Calculated properties

Calculations on face-centered cubic Rh(111) on top of monoclinic B$_4$C(010) with r2SCAN+rVV10 yield a shortest distance across of 1.99 Å.